DFT results

| formula | space group | system | method | remark | E_surf [J/m²] |
|---|---|---|---|---|---|
| Mg2Cd3Se2Te3 | Imm2 | (100) surface, 6.7 Å film | SevenNet-0 (machine-learned potential) | doubtful: the cells may differ in a second way, such as a distortion that only some of them made, so their differences needn't come from the stated change | 0.27 |
| cubic Hf3N4 | I-43d | (100) surface | GGA-PBEsol | may be polar | 2.22 |
| intermetallic PdPt₂(001) | I4/mmm, no. 139 | half a layer of Pd termination above Pt | r²SCAN | - | 2.07 |
| SnVO₄ (tin vanadium oxide) | Cmmm, no. 65 | (010) slab | r²SCAN | - | 0.90 |
| Al₁₀B₁₂Ba₈O₄₁(101) | P1̄, no. 2 | 2 Al (out of Al₂O₃B₃) termination above 2 O (out of O₃B), 2 O, OB (out of O₃B), O₃B₃ (out of Al₂O₃B₃) and O | r²SCAN | - | 0.83 |
| intermetallic SrMg₅Sn₂(010) | Immm, no. 71 | - | r²SCAN | - | 0.58 |
| V4AgS8 | I-4m2 | (001) surface, 9.6 Å film | r²SCAN | doubtful: the reference from which the result counts may be unsound | -0.12 |
| SrSn₃O₄ (strontium tin oxide) | P6̄2c, no. 190 | (303̄1) slab | r²SCAN | may be polar | 0.57 |